Simulation summary

I₇MnNaTi (Cmc2₁, #36) | GGA-PBE | unit cell volume (40 atoms) 2448 Å³
NaInH4 (Cmcm) | PET-OMat-S (machine-learned potential) | volume of the unit cell (24 atoms) 377.4 Å³ | volume per atom 15.73 Å³
In2UBr2Cl4 (C2/m) | r2SCAN+U | unit cell volume 628.4 Å³ | number of atoms in the cell 18
BiOSc₂ (P4/nmm, #129) | r²SCAN | unit-cell volume 150.0 Å³ | number of atoms in the cell 8 | volume per atom 18.75 Å³
AlInSSe₃Zn (P1, #1) | PET-OMAD-S (machine-learned potential) | volume of the conventional unit cell 171.1 Å³ | number of formula units Z 1
Al₃Fe₅Mn (Fmm2, #42) | PET-OMat-S (machine-learned potential) | unit cell volume (Z = 4) 412.3 Å³
L12 lanthanum tristannide (Pm-3m, #221) | r²SCAN | unit cell volume 110.6 Å³ | number of atoms in the cell 4 | volume per atom 27.66 Å³
B₂FeTa (Pnma, #62) | r²SCAN | volume of the unit cell 152.4 Å³ | number of formula units Z 4 | volume per atom 9.527 Å³
perovskite cesium cadmium fluoride | SevenNet-0 (machine-learned potential) | cell volume 95.32 Å³ | number of formula units Z 1
NbSiW (Pnma, #62) | r²SCAN | cell volume (12 atoms) 186.3 Å³ | volume per atom 15.53 Å³
Pb5STe4 (Immm) | GFN1-xTB (tight binding) | volume of the unit cell (20 atoms) 572.3 Å³
NaHSe (sodium hydrogen selenide) (R-3m, #166) | HSE | unit-cell volume (hexagonal axes, Z = 6) 353.5 Å³
ClF₅Mn₃ (Cmmm, #65) | r2SCAN+U | conventional cell volume (36 atoms) 517.3 Å³ | volume per atom 14.37 Å³
MgAlGaS2Se2 (P1) | r²SCAN | cell volume V 167.0 Å³ | number of atoms in the cell 7
monoclinic AlGaO₃ | LDA | conventional cell volume 192.9 Å³ | number of atoms in the cell 20
GeSiSn₂ (R3m, #160) | r²SCAN | volume of the conventional unit cell (hexagonal axes) 335.3 Å³ | number of formula units Z 3 | volume per atom 27.94 Å³